With LDA, we obtain for TlCaSeBr in R3m, No. 160 an electron effective mass of 1.29 m_e.